Ba4SbTe2I in Fmmm was studied in PBEsol (remark: doubtful: it relaxed to a cell whose proportions differ from the given one's by over 8%), where its unit cell volume equals 1355 Å³ and its number of atoms in the cell equals 32.

Within r2SCAN+rVV10, BiSb2Se4 in Cmcm is found to have a unit cell volume of 764.7 Å³ and a number of formula units Z of 4.

Within r2SCAN, NiSi2 in Fm-3m is found to have a volume of the conventional unit cell (12 atoms) of 156.0 Å³.

Zr3AlSi2N in Fd-3m was studied in r2SCAN, where its unit cell volume equals 1749 Å³ and its number of atoms in the cell equals 112.

Nb in Im-3m was studied in PBEsol, where its conventional cell volume (2 atoms) equals 34.86 Å³.

Within PBE, NbW in Cmmm is found to have a volume of the conventional unit cell of 67.70 Å³ and a number of formula units Z of 2.

V2MoB2 in P4/mbm was studied in r2SCAN, where its conventional cell volume (Z = 2) equals 103.5 Å³ and its volume per atom equals 10.35 Å³.

Within r2SCAN, Yb4SiTe2 in I-42d is found to have a cell volume V (Z = 4) of 766.1 Å³.